DFT results

compound  system  theory  remark  highest-frequency Γ mode without LO–TO splitting [cm^-1]
B1 HfN  at 12 GPa  GGA-PBEsol  without LO-TO splitting  549